| compound | space group | case | method | remark | result |
|---|---|---|---|---|---|
| Li6 Nb1 O6 Rb1 | R-3m, No. 166 | - | r²SCAN | - | r2SCAN gap without the coupling 4.22 eV |
| ordered GeTe0.8Se0.2 | I4/mmm, No. 139 | p-type carriers | r2SCAN with spin–orbit coupling | The undoped crystal's own electrons and holes change the coefficient by 10 μV/K or more up to 10¹⁸ per cm³ at 300 K, up to 10¹⁹ at 600 K and up to 10²⁰ at 900 K, and the second set's often at heavier doping and lower temperature too. Those values hang on the gap, and on giving electrons and holes the same relaxation time. r2SCAN usually makes a gap too narrow. HSE06 gives these bands a gap of 0.25 eV | Seebeck coefficient at 300 K (doping 1e+20 per cm³) 94 μV/K; Seebeck coefficient at 300 K (doping 1e+21 per cm³) 34 μV/K |